First-principles data

compound & symmetry & method & result \\
\hline
K2MgZnF6 & Fm-3m & DFT (PBEsol) & unit-cell volume 520.2 Å³; number of atoms in the cell 40 \\
rock salt tin(II) sulfide & No. 225 & DFT (PBEsol) & unit-cell volume (8 atoms) 189.5 Å³ \\
Be2Cd3S5 & No. 160 & DFT (PBE) & unit cell volume (hexagonal axes, Z = 3) 635.2 Å³ \\
RuPtP & F-43m & MS0 & cell volume V (Z = 4) 169.9 Å³ \\
NbAlCl8 & No. 71 & r²SCAN+rVV10 & cell volume 1071 Å³; number of atoms in the cell 40; volume per atom 26.77 Å³ \\
ZrO2 & P42/nmc & DFT (LDA) & unit cell volume (6 atoms) 64.61 Å³ \\
LaLuSbTe & R3m & DFT (r2SCAN) & unit cell volume (hexagonal axes, 12 atoms) 373.7 Å³ \\
BiEuBa2Na3Sb2 & No. 38 & r²SCAN+rVV10 & volume of the conventional unit cell (18 atoms) 606.6 Å³; volume per atom 33.70 Å³ \\
calcite-type gallium borate & No. 167 & DFT (PBEsol) & cell volume V (hexagonal axes, Z = 6) 258.6 Å³; volume per atom 8.619 Å³ \\
PbAgPtMn & No. 129 & DFT (PBEsol) & cell volume (8 atoms) 143.4 Å³ \\
Heusler AlNbNi2 & - & r²SCAN+rVV10 & volume of the unit cell (16 atoms) 209.0 Å³ \\
VSn2TaTe8 & P2/m & r²SCAN+D3(BJ) & volume of the unit cell (12 atoms) 353.7 Å³ \\
TiOF & R-3m & DFT (PBE) & cell volume (hexagonal axes) 186.7 Å³; number of atoms in the cell 18 \\
scandia & No. 148 & DFT (PBEsol) & unit cell volume (hexagonal axes, Z = 6) 366.1 Å³ \\
ordered Si0.625Ge0.375 & No. 1 & DFT (PBEsol) & unit cell volume (8 atoms) 151.3 Å³ \\
Pt2Nb & No. 71 & DFT (PBEsol) & unit-cell volume 93.25 Å³; number of formula units Z 2 \\
SnPbK2As2 & No. 156 & PET-OMat-S (machine-learned potential) & cell volume 202.6 Å³; number of atoms in the cell 6 \\
CoRbF6 & No. 166 & PET-OMat-S (machine-learned potential) & unit cell volume (hexagonal axes, Z = 3) 396.2 Å³ \\
wurtzite-derived magnesium germanium nitride & - & SevenNet-0 (machine-learned potential) & volume of the conventional unit cell 193.1 Å³; number of formula units Z 4; volume per atom 12.07 Å³ \\
ordered InP0.2As0.2Sb0.6 & No. 160 & DFT (PBEsol) & unit cell volume (hexagonal axes) 943.0 Å³; number of atoms in the cell 30; volume per atom 31.43 Å³ \\
VHf2C3 & No. 164 & DFT (r2SCAN) & unit cell volume 67.44 Å³; number of atoms in the cell 6 \\
AlAgZr & No. 187 & r²SCAN-L & cell volume 56.04 Å³; number of atoms in the cell 3; volume per atom 18.68 Å³ \\
Pb5S2Se2Te & No. 12 & DFT (r2SCAN) & unit-cell volume 586.2 Å³; number of formula units Z 2 \\
KFrI2 & No. 166 & PET-MAD-S 1.6+D3(BJ) (machine-learned potential) & cell volume V (hexagonal axes, 12 atoms) 621.3 Å³ \\